monoclinic Sr₄BiI₅ (C2/m, no. 12) / r2SCAN+rVV10 / calculated energy band gap 1.6 eV
rhombohedral In(OH)₃ (R-3, no. 148) / SCAN / calculated energy band gap 3.5 eV; vs lab value: In(OH)3 (Im-3): band gap = 5.17 eV
orthorhombic LaTaO₄ (Cmc2₁, no. 36) / HSE06 / calculated energy band gap 5.1 eV
RhPdNi2Ge2 (P4mm) / HSE06 / calculated energy band gap 0.0 eV
rhombohedral Cd₆ZnS₇ (R3m, no. 160) / HSE06 / calculated energy band gap 2.2 eV
tetragonal Mg₂CuGaTe₄ (I-42m, no. 121) / PBEsol / calculated energy band gap 0.9 eV
orthorhombic LiZrNO (Pmmn, no. 59) / LDA / calculated energy band gap 1.7 eV
hexagonal Ti₄InAs₃ (P6₃/mmc, no. 194), +3% biaxial strain in the (11-20) plane / HSE06 / calculated energy band gap 0.0 eV